At the r2SCAN+U level, Pb3W2Tc2O13 in Cm shows a cell volume (Z = 2) of 572.0 Å³.